[r2SCAN+rVV10] Cl2 Gd2 P1 in P-3m1: Cl-site Vzz = -1.17 ×10²¹ V/m², Cl-site field-gradient asymmetry parameter = 0.06, magnitude of e²qQ/h at the Cl site = 2.30 MHz, Cl NQR frequency ν_NQR (highest line) = 1.15 MHz
[r2SCAN+rVV10] K3NbS4 in Pnma: maximum phonon wavenumber = 472 cm^-1, highest LO phonon frequency at Γ = 472 cm^-1, ⟨ωph⟩ = 172 cm^-1, θD (from mean phonon frequency) = 330 K, max. phononic bandgap width = 231 cm^-1, vibrational zero-point energy = 32.0 meV per atom
[r2SCAN+rVV10] P4 Sr5 in Cmce: one-dimensional rms displacement of Sr atoms at 0 K = 0.044 Å, one-dimensional rms displacement of P atoms at 0 K = 0.055 Å
[HSE] Al1 H1 Se2 in Pm: calculated smallest direct gap = 3.97 eV, calculated SOC-corrected band gap = 3.75 eV